With DFT-r2SCAN, we obtain for Ga2 Pt3 S2 (space group R$\bar{3}$m, rhombohedral) an average Bader charge of Pt of -0.23 e, an average Bader charge of Ga of 0.79 e and an average Bader charge of S of -0.45 e.